Simulation summary

| Compound | Space group | Case | Method | Remark | Result |
|---|---|---|---|---|---|
| Rh2Si on InP(110) | - | - | r²SCAN | - | interface energy 0.87 J/m² |
| CdInPSe | R3m, #160 | chromium at the indium position | r2SCAN+rVV10 with HSE06 band edges | further charges may be stable | emission width at 300 K (electron capture at charge +1) 0.28 eV |
| ZrAgInSn | Pmmm, #47 | - | r²SCAN | - | absorption of a small sphere in water (400 to 700 nm) 14 μm²/μm³; absorption of a small sphere in water (700 to 1350 nm) 6.1 μm²/μm³ |
| Cu21SiGe2 | Immm | - | PBEsol | - | longitudinal speed of sound in a polycrystal 5.115 km/s; transverse speed of sound in a polycrystal 2.445 km/s; elastic Debye temperature 361.3 K |